Computed values

- FeH10C8O12 (space group P-1, No. 2): r2SCAN+U+rVV10 and HSE06 (remark: has imaginary modes) electronic contribution to the dielectric constant 2.95, refr. index 1.72, linear birefringence 0.446, sub-bandgap reflectance 0.070, electronic polarizability 26.3 Å³ per formula unit, wavenumber of the highest-lying longitudinal polar phonon 3496 cm⁻¹
- Y4PTeS2 (space group P2/m, No. 10): r2SCAN unscreened Drude ħω_p 3.67 eV, unscreened plasma energy (minimum over polarisation directions) 2.77 eV, lowest bulk plasmon energy 2.13 eV, width of the transparent window on the high-energy side of the plasmon 0.00 eV, plasmonic figure of merit −ε′/ε″ at 633 nm 0.24, solar-weighted absorptance of an optically thick sample 52 %
- Cr5Rh (space group Cmmm): r2SCAN 400–700 nm absorption cross section per volume of a sphere in water in the small-particle limit 11 μm²/μm³, 700–1350 nm absorption cross section per volume of a sphere in water in the small-particle limit 3.9 μm²/μm³
- Mg4SSe2Te (space group C222, No. 21), C222 ordered phase: SevenNet-l3i5 (machine-learned potential) shear modulus (VRH average) 16.26 GPa, isotropic Young's modulus in the Voigt–Reuss–Hill (VRH) scheme 43.12 GPa, maximum zone-centre vibrational frequency of the computational cell 335.6 cm⁻¹, total energy with respect to the P-4m2-ordered phase -1.534 meV per atom, Voigt-Reuss-Hill Poisson ratio ν_VRH 0.326, aggregate compressional wave velocity V_P 4.487 km/s
- Mg3SiO4F2 (space group Pnma, No. 62), calculated at 300 K: r2SCAN intragranular κ_lat along the a axis (grain size 100 nm) 5.7 W/mK, b-axis lattice thermal conductivity of a single 100 nm grain 6.3 W/mK, κ_L along c in a single 100 nm grain 7.2 W/mK
- CuC10N2H6I4Br2 (space group P-1, No. 2): r2SCAN+rVV10 distance between the nearest carbon and hydrogen atoms 1.08 Å, distance between the nearest carbon and nitrogen atoms 1.33 Å, C–C nearest-neighbor distance 1.38 Å, distance between the nearest copper and nitrogen atoms 1.95 Å, distance between the nearest carbon and iodine atoms 2.09 Å, distance between the nearest copper and bromine atoms 2.48 Å
- Ba2Ca2Sb2Se (space group I4/mmm, No. 139): r2SCAN+rVV10 C11 90.6 GPa, C12 10.1 GPa, C13 10.7 GPa, C33 85.0 GPa, C44 13.5 GPa, C66 20.6 GPa
- Ca3Sb2 (calcium antimonide) (space group Pnma, No. 62): r2SCAN and r2SCAN+rVV10 electronic contribution to the dielectric constant 8.93, ionic contribution to the dielectric constant 7.53, refr. index 2.99, linear birefringence 0.082, sub-bandgap reflectance 0.249, electronic polarizability 27.6 Å³ per formula unit
- BaLa2O2 (barium lanthanum oxide) (space group I4/mmm, No. 139): r2SCAN-L (remark: doubtful: the cell isn't fully relaxed) DOS within ~0.2 eV of E_F 0.969 states/eV per atom
- Ca2Au15Sb2 (calcium gold antimonide) (space group R-3m, No. 166): r2SCAN ε′(633 nm) -10, absorptive part ε_2 of the complex permittivity for 633 nm light 15
- Ag2TcI6 (silver technetium iodide) (space group R-3, No. 148): r2SCAN+rVV10 net magnetization 0.00 μB per atom
- cubic CoO(100)/tetragonal GeO2(110) stack: r2SCAN+rVV10 with HSE06 band edges VBO (CoO relative to GeO2) 2.39 eV, CBO (CoO relative to GeO2) 2.25 eV
- amorphous Al3O3N, Ti on Al's site, mean over sites: HSE06 (remark: this method failed its lab check in oxides; a learned potential made the glass) (+/0) CTL above the VBM 2.67 eV, (+/0) CTL below the CBM 1.90 eV, (0/-) CTL above the VBM 4.46 eV, (0/-) CTL below the CBM 0.11 eV
- Ni7Sc2O10 (nickel scandium oxide) (space group P-1, No. 2): r2SCAN+U maximum local moment m_max 1.68 μ_B, net magnetization 0.00 T, energy advantage of parallel spin alignment over the best alternative arrangement -70 meV per magnetic atom
- LiSr2ReN4 (space group P21/m): r2SCAN atomic volume 14.9 Å³/atom
- Ca6SnO8 (calcium tin oxide) (space group Fm-3m, No. 225), O 1s level: HSE06 E_B measured from E_VBM 525.99 eV
- BaHgSe2 (barium mercury selenide) (space group Pmc2_1, No. 26): r2SCAN+rVV10 mean Bader atomic volume of barium 27.8 Å^3, mean Bader atomic volume of mercury 27.7 Å^3, mean Bader atomic volume of selenium 34.3 Å^3
- GdRhSi (space group Pnma): r2SCAN density of states at the Fermi level 0.46 per eV per atom
- Rb2CaSn2S4 (rubidium calcium tin sulfide) (space group C2/m, No. 12): r2SCAN+rVV10 electron occupation of the 4p subshell per rubidium atom 6.0, centre of gravity of the occupied Rb 4p states with respect to the top of the valence band -11.98 eV, electron occupation of the 5s subshell per tin atom 1.6, centre of gravity of the occupied Sn 5s states with respect to the top of the valence band -6.51 eV, electron occupation of the 5p subshell per tin atom 2.1, electron occupation of the 3p subshell per sulfur atom 5.0
- Nb-Fe-Ir compound NbFeIr2 (space group P4/mmm, No. 123): r2SCAN atomic volume 14.4 Å³/atom
- C17H17ClN2O3 (space group P-1, No. 2), O vacancy, on the 2i (0.36, 0.1, 0.65) site: r2SCAN+rVV10 with HSE06 band edges (remark: Its formation energy is below zero at every Fermi level, so either the crystal takes up this defect in bulk, or a competing phase that would limit it isn't listed) number of unpaired electrons in the 0 charge state 0.00, number of unpaired electrons in the -1 charge state 1, number of unpaired electrons in the -2 charge state 0.00
- α-SrCN2 (space group Pnma, No. 62): r2SCAN hole effective mass along the c axis 0.89 mₑ, m*_h,b 1.3 mₑ, a-axis hole mass m_h,a 38 mₑ
- Cu2Co3O4 (copper cobalt oxide) (space group I-42m, No. 121): r2SCAN+U formation energy -0.89 eV per atom
- CaY2Te4 (calcium yttrium telluride) (space group Imma, No. 74): r2SCAN+rVV10 (remark: without LO-TO splitting) highest phonon wavenumber at q = 0 (without LO–TO splitting) 206 cm⁻¹